Task: estimate the r2SCAN meta-GGA result for Sc4Rh2Cu in R-3m.
Answer: imaginary part of the dielectric constant due to interband transitions at 0.5 eV 38, imaginary part of the dielectric constant due to interband transitions at 0.75 eV 34, imaginary part of the dielectric constant due to interband transitions at 1 eV 24, imaginary part of the dielectric constant due to interband transitions at 1.25 eV 25, imaginary part of the dielectric constant due to interband transitions at 1.5 eV 21 and imaginary part of the dielectric constant due to interband transitions at 2 eV 12